We ran HSE06 on YInTiO<sub>5</sub> (yttrium indium titanium oxide) in Pnma and found that its unit-cell volume (32 atoms) is 410.9 Å³ and its volume per atom is 12.84 Å³.
When intermetallic Ir<sub>3</sub>Zn<sub>4</sub> in R-3m is calculated with r2SCAN+rVV10, the unit-cell volume (hexagonal axes) is 307.3 Å³ and the number of formula units Z is 3.
When fcc Pt is calculated with PBE, the unit-cell volume (4 atoms) is 62.45 Å³.
When Y3Ni2Cu9 in Immm is calculated with r2SCAN, the unit-cell volume is 424.2 Å³ and the number of atoms in the cell is 28.
We ran rev-vdW-DF2 on WMoSe<sub>4</sub> (tungsten molybdenum selenide) in P-6m2 and found that its unit-cell volume is 123.4 Å³ and its number of formula units Z is 1.
We ran rev-vdW-DF2 on Bi3 S8 Sb1 in Cm and found that its unit-cell volume (Z = 2) is 571.3 Å³.
When Mg<sub>2</sub>Mn<sub>2</sub>VO<sub>5</sub> (magnesium manganese vanadium oxide) in Immm is calculated with r2SCAN+U, the unit-cell volume is 202.8 Å³ and the number of formula units Z is 2.
We ran r2SCAN on Rb<sub>3</sub>PbZn<sub>2</sub>F<sub>9</sub> (rubidium lead zinc fluoride) in P-3m1 and found that its unit-cell volume is 242.2 Å³, its number of formula units Z is 1 and its volume per atom is 16.15 Å³.